We ran optB86b-vdW on C15 Rh2Lu and found that its total spin moment is 0.00 μB/formula unit.
We ran DFT (r2SCAN) on NiLa2O4 [Fmmm] (remark: another spin order may be lower) and found that its total spin moment is 1.20 μB/formula unit.
When Mn2Na2K4O7 [P21/c] is calculated with DFT (r2SCAN), the magnetic moment per formula unit is 0.00 μB.
When MoTe6O6F30 [P-1] is calculated with r2SCAN+rVV10, the net moment is 0.00 μB/formula unit.
We ran BEEF-vdW on OsCoBa2O6 [Fm-3m] (remark: not the ground state) and found that its magnetic moment per formula unit is 4.26 μB.
When Cu4MnTe4 [I-42m] is calculated with PBEsol+SOC, the net magnetic moment is 3.38 μB per formula unit.
When Ga2CuRh4Cr [P4/mmm] is calculated with hybrid DFT (HSE06), the magnetic moment is 0.00 μB per formula unit.
When Pt2Re [P63/mmc] is calculated with DFT (r2SCAN), the total spin moment is 0.00 μB per formula unit.
We ran DFT (r2SCAN) on ZnTi [Fd-3m] and found that its magnetic moment per formula unit is 1.9 μB.
We ran r2SCAN+rVV10 on NiPdCo3 [Cmcm] (remark: another spin order may be lower) and found that its net moment is 6.50 μB per formula unit.
When GaLuRbCsO4 [I-4] is calculated with r2SCANh, the net moment per formula unit is 0.00 μB.
We ran DFT (r2SCAN) on CoCuCs3O5 [P1] and found that its net moment is 0.00 μB per formula unit.